First-principles data

hexagonal HfTe2 (P63mc, #186) by r2SCAN+rVV10 => average volume per atom 31.4 Å3/atom
(110) orthorhombic CsFe2Se3 surface (Cmcm, #63), Se-terminated, with Cs beneath, from the bulk band edges by HSE06 => surface ionisation energy 5.07 eV
monoclinic Tl3BS3 (P21/m, #11), V_{Tl}, site 2e at 0.17 0.25 0.02, in the growth that favours it most by r2SCAN with HSE06 band edges (remark: further charges may be stable) => defect formation energy of the 0 charge state for EF at the valence band edge 0.88 eV, defect formation energy of the -1 charge state for EF at the valence band edge 1.04 eV
TbHoSi2O7 (C2) by r2SCAN => electron effective mass at 19° from [10−1] 0.49 m_e, electron effective mass at 3° from [101] 0.54 m_e, electron effective mass along [010] 0.57 m_e
monoclinic Ca2ZrTiO6 (P21/c, #14) by r2SCAN => average volume per atom 12.0 Å3/atom
(110) orthorhombic B2NP surface (Pmc21, #26), 7.5 Å film by PBEsol+D3(BJ) => calculated VBM–CBM gap 1.06 eV
rhombohedral Sr4Se3S (R-3m, #166), N_{Se}, site 6c at 0 0 0.25, in the growth that favours it most by r2SCAN+rVV10 with HSE06 band edges => defect formation energy of the +1 charge state for EF at the valence band edge 1.16 eV, defect formation energy of the 0 charge state for EF at the valence band edge 1.65 eV, defect formation energy of the -1 charge state for EF at the valence band edge 3.05 eV
orthorhombic GdTaO4 (Cmc21, #36) by r2SCAN => mh* (∥ a) 1.2 m_e, hole mass parallel to the c-axis 6.1 m_e, hole effective mass along b 23 m_e